Task: estimate the PBEsol result for Mg2C3 [C2/m].
Answer: unit cell volume 107.9 Å³, number of formula units Z 2 and volume per atom 10.79 Å³

Task: estimate the LDA result for RuIr3O8 [R-3].
Answer: cell volume (hexagonal axes) 338.5 Å³ and number of formula units Z 3

Task: estimate the SevenNet-0 (machine-learned potential) result for GeC2O6 [C222].
Answer: unit cell volume (Z = 2) 193.1 Å³

Task: estimate the optPBE-vdW result for Y3RuNi2 [P4/mmm].
Answer: volume of the unit cell (6 atoms) 117.8 Å³

Q: What does PBEsol give for pyrite-type GeN2?
A: The conventional cell volume is 102.8 Å³, the number of atoms in the cell is 12 and the volume per atom is 8.563 Å³.

Q: What does r2SCAN give for Sm18Si4As17 [P3m1]?
A: The volume of the unit cell (Z = 2) is 1986 Å³ and the volume per atom is 25.46 Å³.

Q: What does vdW-DF-cx give for kesterite Cu2ZnSnS4?
A: The unit cell volume is 318.8 Å³ and the number of formula units Z is 2.

Task: estimate the r2SCAN result for Rb2K5Au5O2 [Immm].
Answer: unit cell volume 805.0 Å³, number of formula units Z 2 and volume per atom 28.75 Å³

Task: estimate the r²SCAN+D3 result for NaYTe4O10 [P42/nbc].
Answer: cell volume V (64 atoms) 1064 Å³ and volume per atom 16.63 Å³

Q: What does r2SCAN give for KCr4O8 [I4/m]?
A: The cell volume (Z = 2) is 279.0 Å³ and the volume per atom is 10.73 Å³.

Task: estimate the r²SCAN+rVV10 result for baddeleyite-type NbON [P21/c].
Answer: unit-cell volume 127.8 Å³ and number of formula units Z 4

Task: estimate the ωB97X result for Sr2SeF2 [I4/mmm].
Answer: volume of the unit cell 210.3 Å³ and number of formula units Z 2

Q: What does PBEsol give for Sc2Zr2N3 [C2/m]?
A: The unit-cell volume (14 atoms) is 185.2 Å³ and the volume per atom is 13.23 Å³.

Task: estimate the PBE result for CoNi2Sn6 [I4/mmm].
Answer: unit cell volume 368.8 Å³ and number of formula units Z 2

Q: What does r2SCAN give for SrMgSn [Pnma]?
A: The volume of the conventional unit cell (Z = 4) is 354.5 Å³ and the volume per atom is 29.54 Å³.

Q: What does MACE-MPA-0 (machine-learned potential) give for MgCuO2 [P-4m2]?
A: The volume of the unit cell is 43.32 Å³ and the number of formula units Z is 1.

Task: estimate the r2SCAN result for La4CoCd [F-43m].
Answer: cell volume 2784 Å³ and number of atoms in the cell 96

Q: What does PET-OMAD-S (machine-learned potential) give for Sc5Ir4Pd [P4/mmm]?
A: The conventional cell volume is 164.5 Å³, the number of atoms in the cell is 10 and the volume per atom is 16.45 Å³.

Q: What does r²SCAN+rVV10 give for Sc6Cu2O [P21/c]?
A: The volume of the conventional unit cell is 324.4 Å³ and the number of atoms in the cell is 18.

Q: What does PBEsol give for LaCr2Ge2C [P4/mmm]?
A: The conventional cell volume (Z = 1) is 88.79 Å³.

Q: What does HSE06 give for Ti2Cu3 [I4/mmm] (remark: doubtful)?
A: The unit cell volume is 139.0 Å³ and the number of atoms in the cell is 10.

Task: estimate the r2SCAN result for Sr3Sc4O9 [R3].
Answer: volume of the unit cell (hexagonal axes, 48 atoms) 657.6 Å³

Task: estimate the SevenNet-0 (machine-learned potential) result for ordered Zr0.75Hf0.25O2 [Amm2].
Answer: volume of the unit cell 279.0 Å³ and number of atoms in the cell 24

Q: What does r2SCAN give for ordered Ta0.5Nb0.5N [P-6m2]?
A: The unit cell volume is 130.1 Å³ and the number of atoms in the cell is 12.